Simulation summary

| formula | symmetry | case | functional | remark | result |
|---|---|---|---|---|---|
| SiC (carborundum) | No. 24 | (001) plane strained biaxially by +1% | r2SCAN | - | wavenumber of the lowest-lying optical phonon at the Brillouin zone centre (negative if imaginary) 248.7 cm⁻¹ |
| Ti5Si2Sb | No. 140 | - | r2SCAN | - | ΔEf -0.74 eV per atom |
| AgAl3As2Te2 (114) | No. 115 | terminated by AlAsTe over AgAl | r2SCAN+rVV10 | - | surface energy per unit area 0.65 J m⁻² |
| Mn2Al3 | No. 213 | - | r2SCAN | - | mean formation energy of a set of vacancies 0.64 eV |
| RhAl3 | No. 194 | using the CoAl3 cell parameters | PBEsol | - | near-Fermi-level density of states (DOS, window half-width ≈ 0.2 eV) 0.197 states/eV per atom |
| tetragonal Mn2B | I4/mcm | - | MS2 | - | Mn spin moment 2.35 μ_B; B spin moment 0.00 μ_B |
| HgCrF6 | No. 148 | - | HSE06 | - | computed HOMO-LUMO gap 2.888 eV; largest atomic spin magnetic moment 1.933 μ_B |
| Hf(CN2)2 (hafnium carbodiimide) | No. 15 | - | DD-r2SCANH with spin-orbit coupling | - | computed bandgap energy 4.33 eV |
| Ca2Pt4Ge3Bi | No. 115 | - | r2SCAN | - | average atomic basin volume of calcium from Bader analysis 14.0 Å^3; average atomic basin volume of platinum from Bader analysis 25.1 Å^3; average atomic basin volume of germanium from Bader analysis 16.9 Å^3; average atomic basin volume of bismuth from Bader analysis 23.3 Å^3 |
| InSe3 | No. 1 | - | r2SCAN + spin-orbit coupling | The undoped crystal's own electrons and holes change the coefficient by 10 μV/K or more up to 10¹⁹ per cm³ at 900 K, and the second set's often at heavier doping and lower temperature too. Those values, of which some even have their sign reversed, hang on the gap, and on giving electrons and holes the same relaxation time. r2SCAN usually makes a gap too narrow. HSE06 gives these bands a gap of 1.40 eV | undoped Seebeck coefficient along the best-conducting direction at 600 K -468 μV K⁻¹; undoped Seebeck coefficient along the best-conducting direction at 900 K -332 μV K⁻¹; intrinsic Seebeck coefficient along the second most conductive axis at 600 K -555 μV K⁻¹; intrinsic Seebeck coefficient along the second most conductive axis at 900 K -428 μV K⁻¹; intrinsic thermopower along the third most conductive direction at 600 K -354 μV K⁻¹; intrinsic thermopower along the third most conductive direction at 900 K -149 μV K⁻¹ |
| Zr3GeCN | No. 164 | - | r2SCAN | - | intraband plasma frequency 3.90 eV; Fermi-surface rms average of vF 5.29 ×10⁵ m/s; λ × ρ0 18.9 ×10⁻¹⁶ Ω m²; min. plasma freq. 3.75 eV; largest principal plasma frequency 3.97 eV; resistivity scaling figure of merit ρλ for the best axis 18.0 ×10⁻¹⁶ Ω m² |
| AgAlSnSe4 | No. 82 | - | r2SCAN+rVV10 | - | net magnetization 0.00 μ_B/atom |
| Mn2CuAu9 | P4/mmm | - | r2SCAN | - | net magnetization 0.00 μ_B/atom |
| YScCSe | No. 187 | - | r2SCAN | - | mean net atomic charge of Y from Bader analysis 1.84 e; mean net atomic charge of Sc from Bader analysis 1.77 e; mean net atomic charge of C from Bader analysis -2.23 e; mean net atomic charge of Se from Bader analysis -1.37 e |
| NbCo5 | F-43m | - | r2SCAN | metallic, and in good metals electrons carry most of the heat | Pugh ratio (K/G) 3.11; P-wave velocity VP 5.73 km s⁻¹; shear wave velocity 2.72 km s⁻¹; average acoustic velocity 3.06 km s⁻¹; T_Debye 398 K; κL,min 1.2 W/m·K |
| Rb3NbTe3Se | No. 160 | - | r2SCAN+rVV10 | - | hole eff. mass (ab plane) 0.73 m0; hole eff. mass (c direction) 2.2 m0 |
| Ca4Mg4Fe3H22 | No. 215 | - | r2SCAN | - | average volume per atom 8.8 Å³/atom |
| MnPdRhS4 | Imma | - | r2SCAN | - | ΔEf -0.64 eV per atom |
| ZnAlPSe | Pmn21 | - | r2SCAN+rVV10 | - | computed bandgap energy 2.37 eV |
| VW3Mo2 | No. 65 | - | r2SCAN | - | vanadium 3d density of states at the Fermi energy per eV per vanadium atom 0.62; tungsten 5d density of states at the Fermi energy per eV per tungsten atom 0.30; molybdenum 4d density of states at the Fermi energy per eV per molybdenum atom 0.36 |
| glassy Mo-B-W (40 at.% B and 6 at.% W, balance Mo) | - | - | r2SCAN | a learned potential made the glass | isochoric specific heat capacity from harmonic phonons at 100 K 0.143 J/(g K); isochoric specific heat capacity from harmonic phonons at 150 K 0.202 J/(g K); isochoric specific heat capacity from harmonic phonons at 200 K 0.243 J/(g K); isochoric specific heat capacity from harmonic phonons at 250 K 0.273 J/(g K); isochoric specific heat capacity from harmonic phonons at room temperature 0.295 J/(g K); isochoric specific heat capacity from harmonic phonons at 400 K 0.322 J/(g K) |
| C16H24Mn2N2O10 | P-1 | - | r2SCAN+rVV10 | - | electron occupation of the 2p subshell per nitrogen atom 2.9; N 2p-band center vs. VBM (occupied states) -6.25 eV; electron occupation of the 1s subshell per hydrogen atom 0.6; H 1s-band center vs. VBM (occupied states) -6.61 eV; electron occupation of the 3d subshell per manganese atom 5.2; Mn 3d-band center vs. VBM (occupied states) -2.27 eV |
| NaCa2InCl8 | P2/m | - | r2SCAN+rVV10 | - | mean net atomic charge of Na from Bader analysis 0.89 e; mean net atomic charge of Ca from Bader analysis 1.61 e; mean net atomic charge of In from Bader analysis 1.78 e; mean net atomic charge of Cl from Bader analysis -0.73 e |
| BaAg2GeSeS3 | P1 | - | HSE06 + spin-orbit coupling | - | thermoelectric power of the undoped crystal at 900 K with density-of-states scattering -137 μV K⁻¹ |